SrNi<sub>5</sub> [#191] | PBEsol | unit cell volume (6 atoms): 83.27 Å³
Cd<sub>2</sub>SeTe [#156] | PET-OMat-S (machine-learned potential) | unit cell volume: 132.2 Å³ | number of formula units Z: 1
Sc<sub>3</sub>NiC<sub>4</sub> [#71] | r²SCAN | unit cell volume (Z = 2): 177.6 Å³
GeNb3S6 [P63/mcm] | r²SCAN | unit cell volume: 396.4 Å³ | number of formula units Z: 2 | volume per atom: 19.82 Å³
CoPdNi4 [P3m1] | HSE06 | unit cell volume (6 atoms): 75.18 Å³
gallium oxyhydroxide [#29] | r²SCAN | unit cell volume: 125.9 Å³ | number of formula units Z: 4
tetragonal LaOF [P4/nmm] | SCAN+rVV10 | unit cell volume (6 atoms): 95.22 Å³ | volume per atom: 15.87 Å³
LaNi2PO [Cmcm] | r²SCAN | unit cell volume (Z = 4): 274.7 Å³
rhombohedral BTO | MACE-MPA-0 (machine-learned potential) | unit cell volume (hexagonal axes): 202.2 Å³ | number of atoms in the cell: 15
In<sub>2</sub>Ga<sub>5</sub>P<sub>3</sub>As<sub>4</sub> [#160] | LC-ωPBE | unit cell volume (hexagonal axes, 42 atoms): 927.9 Å³
MnCo<sub>3</sub>Ge<sub>2</sub> [#164] | r²SCAN | unit cell volume: 70.32 Å³ | number of formula units Z: 1
ordered In<sub>0.125</sub>Ga<sub>0.875</sub>Sb [#216] | PBEsol | unit cell volume (64 atoms): 1878 Å³ | volume per atom: 29.34 Å³
Nb3Sb [Pm-3n] | r²SCAN | unit cell volume: 147.1 Å³ | number of atoms in the cell: 8 | volume per atom: 18.39 Å³
SnSi<sub>3</sub>Ge<sub>6</sub> [#8] | PBEsol | unit cell volume: 458.8 Å³ | number of formula units Z: 2 | volume per atom: 22.94 Å³
HfTi<sub>3</sub>Si<sub>4</sub> [#11] | PET-OMat-S (machine-learned potential) | unit cell volume: 248.8 Å³ | number of formula units Z: 2
Ba2SrY3Ag3Ga3 [Imm2] | HSE06 | unit cell volume (24 atoms): 668.2 Å³
YTiNbO6 [P21/c] | r²SCAN | unit cell volume (Z = 4): 422.6 Å³ | volume per atom: 11.74 Å³
ordered Ge<sub>0.2</sub>Si<sub>0.8</sub>C [#156] | PBE | unit cell volume: 108.3 Å³ | number of atoms in the cell: 10 | volume per atom: 10.83 Å³
Hf<sub>3</sub>IrGa<sub>5</sub> [#189] | r²SCAN | unit cell volume (Z = 1): 152.3 Å³
WReS<sub>4</sub> [#187] | rev-vdW-DF2 | unit cell volume (Z = 1): 106.6 Å³
Li<sub>3</sub>YN<sub>2</sub> [#206] | r²SCAN | unit cell volume: 1140 Å³ | number of formula units Z: 16 | volume per atom: 11.88 Å³
Na<sub>3</sub>Al<sub>3</sub>(PO<sub>4</sub>)<sub>4</sub> [#2] | r²SCAN | unit cell volume (78 atoms): 846.3 Å³ | volume per atom: 10.85 Å³
BaCuSeF [#129] | LDA | unit cell volume (8 atoms): 152.8 Å³ | volume per atom: 19.09 Å³
alpha-copper(I) tetrachloroaluminate | PBEsol | unit cell volume (Z = 2): 288.7 Å³